Q: What does r2SCAN + spin-orbit coupling give for holes in AgAlGeS4 (space group I-4)?
A: The Seebeck coefficient (1e+18 cm⁻³ doping, 900 K) is 797 μV/K, the Seebeck coefficient (1e+19 cm⁻³ doping, 900 K) is 599 μV/K, the Seebeck coefficient (1e+20 cm⁻³ doping, 900 K) is 400 μV/K and the Seebeck coefficient (1e+21 cm⁻³ doping, 900 K) is 203 μV/K.

Task: estimate the HSE06 + spin-orbit coupling result for conduction electrons in BeSiSb2 (space group I-42d).
Answer: Seebeck coefficient (1e+18 cm⁻³ doping, 900 K) -334 μV/K, Seebeck coefficient (1e+19 cm⁻³ doping, 900 K) -398 μV/K, Seebeck coefficient (1e+20 cm⁻³ doping, 900 K) -222 μV/K and Seebeck coefficient (1e+21 cm⁻³ doping, 900 K) -104 μV/K

Task: estimate the HSE06 + spin-orbit coupling result for holes in ordered MgTe0.8S0.2 (space group I-4m2).
Answer: Seebeck coefficient (1e+18 cm⁻³ doping, 900 K) 695 μV/K, Seebeck coefficient (1e+19 cm⁻³ doping, 900 K) 497 μV/K, Seebeck coefficient (1e+20 cm⁻³ doping, 900 K) 306 μV/K and Seebeck coefficient (1e+21 cm⁻³ doping, 900 K) 143 μV/K

Q: What does HSE06 + spin-orbit coupling give for holes in Ba3GeS5 (space group Pnma)?
A: The Seebeck coefficient (1e+18 cm⁻³ doping, 900 K) is 755 μV/K, the Seebeck coefficient (1e+19 cm⁻³ doping, 900 K) is 556 μV/K, the Seebeck coefficient (1e+20 cm⁻³ doping, 900 K) is 358 μV/K and the Seebeck coefficient (1e+21 cm⁻³ doping, 900 K) is 164 μV/K.